Computed values

Ce2FePt3Si4 in P-4m2 | HSE06 | theoretical band gap 0.0 eV
Y2ScCu3 in P4/mmm | r2SCAN | theoretical band gap 0.0 eV
Ni2Pt3Au in P4/mmm | r2SCAN | theoretical band gap 0.0 eV
SnClBr3 in Cc | HSE06+D3(BJ) | theoretical band gap 2.8 eV